[PBE] rhombohedral SnNa2TeO6 in R3: cell volume (hexagonal axes) = 411.0 Å³, number of atoms in the cell = 30, volume per atom = 13.70 Å³